Simulation summary

1. Au<sub>2</sub>PdF<sub>6</sub> (No. 2): r2SCAN+rVV10 exfoliation energy without relaxing the layer 31.2 meV/Å², layer spacing in the crystal 3.55 Å, shortest contact between layers 2.68 Å